DFT results

crystal & space group & functional & computed band-gap energy [eV] \\
\hline
Cr$_{2}$V$_{3}$W$_{3}$ & Immm & GGA-PBEsol & 0.00 \\